First-principles data

Calculations on ScSeS [P21, #4] with DFT (r2SCAN) yield a Sc 3d PDOS per atom integrated over occupied states of 1.6, a Se 4p PDOS per atom integrated over occupied states of 4.4, a centre of gravity of the occupied Se 4p states with respect to the Fermi energy of -3.15 eV, a S 3p PDOS per atom integrated over occupied states of 4.8 and a centre of gravity of the occupied S 3p states with respect to the Fermi energy of -2.95 eV.

With DFT (r2SCAN), we obtain for GaIr4Sc3 [Pmmm, #47] a 44 component of the elastic stiffness tensor in Voigt notation of 93.1 GPa, a 55 component of the elastic stiffness tensor in Voigt notation of 102 GPa and a 66 component of the elastic stiffness tensor in Voigt notation of 95.7 GPa.

Calculations on α-Si3N4 [P31c] with DFT (r2SCAN) yield a convex hull distance ΔE_hull of 0.0 meV atom⁻¹, a crystal binding energy relative to isolated atoms of 6.02 eV atom⁻¹ and a D_calc of 3.19 g/cm³. Measurements on it find a cohesive energy of 3993.2 kJ/mol (α) and a density of 3.19 g/cm³ (α).

Calculations on Pb4CdS3Se2 [I4mm] with DFT (r2SCAN) yield a ΔH_f of -0.67 eV atom⁻¹.

Calculations on In2MgO4 [R3m, #160] with DFT-PBEsol yield a volume per atom of 12.7 Å^3/atom.

With r2SCAN shifted to the HSE06 gap, we obtain for MnPr2BaS5 [I4/mcm, #140] a refractive index n (λ → ∞) of 2.55, a clamped-ion dielectric permittivity ε(∞) of 6.51, a n at 589 nm of 2.78, a birefringence Δn at long wavelengths of 0.023, a Δn at 589 nm of 0.038 and an E_onset (direct absorption, α = 1/μm) of 2.42 eV.

With DFT-PBEsol, we obtain for SmNaTe2 [R-3m, #166] a magnetic moment per atom of 1.26 μB/atom.

With DFT (r2SCAN), we obtain for Sc2O2Se [P-3m1, #164] a volume per atom of 14.3 Å^3/atom.

Calculations on SnPdZr [P63mc, #186] with DFT-PBEsol (remark: doubtful) yield an electrical resistivity at 300 K of 48.5 μΩ-cm.

With DFT (r2SCAN), we obtain for PtTh [Cmcm, #63] a bulk modulus B_0 of 130 GPa.

Calculations on the (11-20) facet of GaMg [P-6m2, #187] (4.7 Å film) with DFT-PBEsol yield a density of states within about 0.2 eV of the Fermi energy of 0.394 states/eV per atom.

With r2SCAN+rVV10, we obtain for RhSr2As [P21/m, #11] a volume-specific absorption cross-section σ_abs/V of a small sphere in H₂O (400–700 nm) of 19 μm²/μm³ and a volume-specific absorption cross-section σ_abs/V of a small sphere in H₂O (700–1350 nm) of 3.2 μm²/μm³.